DFT results

DFT-r2SCAN predicts that K2PtH6 [Fm-3m] has a unit cell volume (36 atoms) of 534.2 Å³ and a volume per atom of 14.84 Å³.
DFT-r2SCAN predicts that AgAl3Co3Cu [P4mm] has a unit cell volume (8 atoms) of 104.6 Å³.
PET-OMat-S (machine-learned potential) gives delta-NTa [Fm-3m] a unit cell volume (Z = 4) of 86.28 Å³.
PBE+D3(BJ) gives S5SeSn2Ta [Cm] a unit cell volume (18 atoms) of 412.4 Å³.
DFT-r2SCAN predicts that InSn2Sr2 [C2/m] has a unit cell volume of 647.6 Å³ and a number of atoms in the cell of 20.
PET-OMAD-S (machine-learned potential) gives GeMoSi [I4mm] a unit cell volume of 84.19 Å³ and a number of formula units Z of 2.
SevenNet-0 (machine-learned potential) predicts that DyF2GaH4 [I4/mmm] has a unit cell volume of 246.0 Å³, a number of atoms in the cell of 16 and a volume per atom of 15.38 Å³.
r²SCANh gives Sr2InNbO6 [P21/c] a unit cell volume of 266.4 Å³ and a number of formula units Z of 2.